First-principles data

[TM] monoclinic Mg2O4SnZn in P2/m: unit cell volume (8 atoms) = 90.70 Å³
[PBEsol] rhombohedral CaCu2Ru in R3m: unit cell volume (hexagonal axes) = 221.4 Å³, number of formula units Z = 3
[r2SCAN] hexagonal AsGaTi4 in P-6m2: volume of the unit cell = 93.84 Å³, number of atoms in the cell = 6
[SevenNet-l3i5 (machine-learned potential)] CoZnOTe in R3m: volume of the unit cell (hexagonal axes) = 194.6 Å³, number of atoms in the cell = 12